DFT results

Crystal  Symmetry  System  measured  Functional  Harmonic heat capacity at 298 K by r2SCAN [J/(mol K)]
Al2WO6  P-31m  -  -  r2SCAN, harmonic, at constant volume  150.3
Rb2PtTe2  Immm  -  -  r2SCAN+rVV10, harmonic, at constant volume  122.0
Ca4ZnSi7  P-6m2  -  -  r2SCAN, harmonic, at constant volume  269
Tb5SnTe5  Cm  element: Te  -  r2SCAN+rVV10, harmonic, at constant volume  268
Pa2BeB10  Cmmm  -  -  r2SCAN, harmonic, at constant volume  186
lithium zirconium nitride (Li2ZrN2)  P-3m1  element: N  -  r2SCAN, harmonic, at constant volume  88.5
Au4Cd  I4/m  -  -  r2SCAN, harmonic, at constant volume  123.0
TaGaAs  P4/nmm  -  -  r2SCAN, harmonic, at constant volume  70.5
β-gallium(III) oxide (Ga2O3)  C2/m  -  heat capacity 91.8 J/(mol K) (298 K)  r2SCAN, harmonic, at constant volume  91.0
Li4Al2Ti5Nb4O25  P1  -  -  r2SCAN, harmonic, at constant volume  720
ordered CdTe0.75Se0.25  P-43m  -  -  r2SCAN+rVV10, harmonic, at constant volume  48.6
Sc6O5  C2/m  -  -  r2SCAN, harmonic, at constant volume  228